Co2Ga2Se5 (P-3m1) was studied in DFT (LDA) (remark: doubtful), where its unit cell volume (Z = 1) equals 172.0 Å³.
Within r2SCANh, Ga2Al2P3Sb (P3m1) is found to have a unit cell volume of 177.8 Å³ and a number of atoms in the cell of 8.
Within DFT (r2SCAN), ScZr2In3 (Cmmm) is found to have a unit cell volume of 264.2 Å³ and a number of atoms in the cell of 12.
Within PET-OMAD-S (machine-learned potential), TaW5Mo4 (P4/mmm) is found to have a unit cell volume of 157.1 Å³ and a number of atoms in the cell of 10.
Within DFT (r2SCAN), BiFeO3 (Pcca) is found to have a unit cell volume (20 atoms) of 285.6 Å³ and a volume per atom of 14.28 Å³.
Within DFT (r2SCAN), SrZn3O4 (P3_121) is found to have a unit cell volume of 314.9 Å³, a number of atoms in the cell of 24 and a volume per atom of 13.12 Å³.
TiCuZnGa (Pmmm) was studied in DFT (r2SCAN), where its unit cell volume (4 atoms) equals 56.61 Å³.
ScTi4N4 (I4/m) was studied in DFT (r2SCAN), where its unit cell volume (Z = 2) equals 196.6 Å³.
In2S3 (Pbcn) was studied in DFT-PBEsol, where its unit cell volume (Z = 4) equals 425.0 Å³ and its volume per atom equals 21.25 Å³.
Within hybrid DFT (HSE06), Be3HgZn2Te6 (P3m1) is found to have a unit cell volume (Z = 1) of 318.7 Å³.
Within PET-OMat-S (machine-learned potential), Fe2Co5 (I4/mmm) is found to have a unit cell volume (Z = 2) of 155.6 Å³.
Within EAM (force field), TiCu (P-6m2) (remark: doubtful: it relaxed to a cell whose proportions differ from the given one's by over 8%) is found to have a unit cell volume (2 atoms) of 30.13 Å³.
Within AM05, KNaZn2Bi2 (P4mm) is found to have a unit cell volume (6 atoms) of 173.8 Å³.
Within PET-OMAD-S (machine-learned potential), Ti3Hf (P6_3/mmc) is found to have a unit cell volume of 143.8 Å³, a number of formula units Z of 2 and a volume per atom of 17.98 Å³.
Li2HgSiSe4 (Ama2) was studied in hybrid DFT (HSE06), where its unit cell volume (Z = 4) equals 781.6 Å³ and its volume per atom equals 24.42 Å³.
Within DFT (r2SCAN), AgAuZn2 (Cm) is found to have a unit cell volume of 124.7 Å³, a number of atoms in the cell of 8 and a volume per atom of 15.59 Å³.